Calculated properties

[r²SCAN] AlB2-type TiB2: unit cell volume (3 atoms) = 25.62 Å³
[r²SCAN] intermetallic VWMoMn (space group P4/nmm, tetragonal): volume of the conventional unit cell = 110.6 Å³, number of atoms in the cell = 8
[MACE-MPA-0 (machine-learned potential)] titanium zinc gallium germanide Ti3ZnGa3Ge2 (space group P-62m, hexagonal): volume of the conventional unit cell = 143.2 Å³, number of atoms in the cell = 9
[r²SCAN] intermetallic CsAcHg4 (space group P6/mmm, hexagonal): volume of the unit cell (6 atoms) = 208.6 Å³
[r²SCAN] calcite-type MgCO3: cell volume (hexagonal axes, Z = 6) = 276.9 Å³
[r²SCANh] NaLi2As (space group Fm-3m): volume of the unit cell (16 atoms) = 259.8 Å³, volume per atom = 16.24 Å³
[r²SCAN] intermetallic Sc5Mn4Pd (space group P4/mmm, tetragonal): volume of the conventional unit cell (10 atoms) = 191.9 Å³
[r²SCAN-L] gold nickel oxide AuNiO2 (space group P63/mmc, hexagonal): conventional cell volume (Z = 2) = 92.77 Å³
[PBEsol] SrBaBi (space group I4/mmm): cell volume (12 atoms) = 477.2 Å³, volume per atom = 39.77 Å³
[PBE] Li2CaMgP2O8 (space group P-3, trigonal): volume of the unit cell (Z = 1) = 149.7 Å³
[r²SCAN+rVV10] thallium niobium selenide Tl3Nb2Se4 (space group R3m, rhombohedral): cell volume V (hexagonal axes) = 652.0 Å³, number of formula units Z = 3, volume per atom = 24.15 Å³
[r²SCAN] AlSiSe3 (space group P-31m, trigonal): unit cell volume = 239.4 Å³, number of formula units Z = 2
[r²SCAN] thallium magnesium neptunium oxide Tl2MgNp3O12 (space group C2/m, monoclinic): volume of the conventional unit cell = 632.2 Å³, number of formula units Z = 2
[r²SCAN] HP3-SiS2: conventional cell volume = 268.3 Å³, number of atoms in the cell = 12
[HSE06+D3] A15 Mo3Al (space group Pm-3n): unit cell volume (Z = 2) = 114.4 Å³
[PBEsol] Ca6As2Cl3Br3 (space group Pmmm, orthorhombic): cell volume V = 386.2 Å³, number of formula units Z = 1
[PET-MAD-S 1.6 (machine-learned potential)] scandium copper silicide Sc3Cu4Si2 (space group P-62m, hexagonal): cell volume V = 137.8 Å³, number of atoms in the cell = 9
[PET-OMat-S (machine-learned potential)] chromium aluminum boride Cr3Al2B2 (space group Cmmm, orthorhombic) (remark: not the ground state): unit cell volume = 150.5 Å³, number of formula units Z = 2, volume per atom = 10.75 Å³
[PBEsol] zinc tin fluoride ZnSnF6 (space group P312, trigonal): volume of the unit cell (Z = 1) = 102.8 Å³
[r²SCAN] SrSiO3 (space group P212121, orthorhombic): cell volume V (Z = 4) = 284.3 Å³
[r²SCAN] intermetallic BaPt3 (space group I41/amd, tetragonal): cell volume V = 710.7 Å³, number of atoms in the cell = 32
[LDA] wurtzite InSb: unit cell volume = 132.9 Å³, number of atoms in the cell = 4
[PET-MAD-S 1.6 (machine-learned potential)] In2Al3As3Bi2 (space group Imm2, orthorhombic): unit cell volume (Z = 2) = 570.4 Å³
[HSE06] Au2Zn4GeSi (space group P-6m2, hexagonal): cell volume V = 138.3 Å³, number of formula units Z = 1